| formula | symmetry | system | functional | remark | result | experimental value |
|---|---|---|---|---|---|---|
| MgGeAs2(110) (I-42d) on top of AgGaSe2(110) (I-42d), fit 3 | - | - | r2SCAN+rVV10 with dielectric-dependent hybrid r2SCAN band edges | this method missed its lab check | valence offset (film less substrate) 0.41 eV; conduction offset (film less substrate) 0.49 eV | - |
| SrCrVO5 | C2/c, monoclinic | at a temperature of 300 K | r2SCAN+U | - | cubic forces at classical thermal displacements percent of harmonic 15; four phonon percent of heat carrying phonons scattering 7; tunnelling percent of conductivity 9 | - |
| Mg6Ni5Rh | Cmmm, orthorhombic | - | r²SCAN | - | bulk modulus 102 GPa | - |
| ZrSnS4 | P21/m, monoclinic | - | MACE-MPA-0+D3(BJ) (machine-learned potential) | without LO-TO splitting | highest zone-center phonon 322 cm⁻¹ | - |
| romarchite (tin(II) oxide) | - | - | PET-MAD (a learned potential that was trained on r2SCAN), at its own relaxed structure and not DFT's | - | formation energy -1.36 eV per atom | formation enthalpy -280.7 kJ/mol (298 K) |
| MnAg4Au5 | P4/mmm, tetragonal | - | r²SCAN | - | states at Fermi level with spin-orbit coupling 0.29 per eV per atom | - |
| NaAgS | F-43m, cubic | - | HSE | - | theoretical band gap 1.31 eV | - |
| MoNi5Cu2 | I4/mmm, tetragonal | - | r²SCAN | metallic, and in good metals electrons carry most of the heat | bulk over shear modulus 2.50; longitudinal sound speed 5.89 km/s; transverse sound speed 3.01 km/s; mean sound speed 3.37 km/s; Debye temperature 448 K; minimum lattice thermal conductivity 1.3 W/(m K) | - |
| Mg on Si(110) | - | - | r²SCAN | - | interface energy 0.59 J/m² | - |
| NbAl | P4/mmm | - | r²SCAN | - | electrons per atom (filled shells, Nb 4d) 4.4; band centre from the Fermi level (filled shells, Nb 4d) -2.37 eV; electrons per atom (filled shells, Al 3p) 2.1; band centre from the Fermi level (filled shells, Al 3p) -3.46 eV | - |
| LiPu2Cl8 | C2/m, monoclinic | - | r2SCAN+rVV10 | - | magnetisation 0.39 T; spin polarisation at Fermi level 100 % | - |
| Mg3TeSe2 | P63/mmc, hexagonal | - | r2SCAN+rVV10 | - | volume 22.1 Å³ per atom | - |